Computed values

Compound	Symmetry	Method	Remark	Result
HfZrSiN4	I212121	PBE	-	unit cell volume (28 atoms) 351.1 Å³
ZrCrSi	P4/nmm	r2SCAN	-	unit-cell volume (Z = 2) 99.48 Å³; volume per atom 16.58 Å³
SiIn	Pm-3m	PBE	-	unit cell volume 42.62 Å³; number of atoms in the cell 2
Nb2MnIn	P4/mmm	PBEsol	-	volume of the unit cell 66.26 Å³; number of formula units Z 1; volume per atom 16.57 Å³
TaNb4	I4/mmm	r2SCAN	-	cell volume 180.2 Å³; number of atoms in the cell 10; volume per atom 18.02 Å³
NaFeAsO4	R-3	PBE+U	-	volume of the conventional unit cell (hexagonal axes) 608.6 Å³; number of formula units Z 6
L12 ScGa3	-	AM05	-	unit cell volume (Z = 1) 66.31 Å³
TiVO4	C2221	r²SCAN+U+rVV10	-	volume of the conventional unit cell 267.6 Å³; number of atoms in the cell 24
cesium hydrosulfide (CsSH)	P4mm	r2SCAN	-	volume of the unit cell (3 atoms) 80.37 Å³
face-centered cubic platinum	-	PBE	-	conventional cell volume 62.57 Å³; number of atoms in the cell 4
In2SiS5	P-1	r²SCAN+rVV10	-	unit cell volume (32 atoms) 693.1 Å³
Ir2GeSi	P21	PET-OMat-S (machine-learned potential)	-	volume of the conventional unit cell 114.5 Å³; number of atoms in the cell 8
CaSnPbTe3	Imm2	PBEsol	doubtful: it relaxed to a cell whose proportions differ from the given one's by over 8%	cell volume (Z = 2) 386.1 Å³
Al2S2BrI	Pmm2	r²SCAN+D3(BJ)	-	volume of the conventional unit cell 145.5 Å³; number of atoms in the cell 6
Fe3CoB3	Cmcm	r2SCAN	-	conventional cell volume 240.0 Å³; number of formula units Z 4; volume per atom 8.570 Å³
Ga5AlAs5Sb	P3m1	PBE	-	cell volume V (12 atoms) 298.9 Å³; volume per atom 24.91 Å³